DFT (r2SCAN) gives SnIn₂Ba₅ (I4/mcm) a Sn 5s electron count per atom (filled states) of 1.8, a DOS-weighted average of E − EF over occupied Sn 5s states of -6.32 eV, a Sn 5p electron count per atom (filled states) of 4.3 and a DOS-weighted average of E − EF over occupied Sn 5p states of -0.94 eV.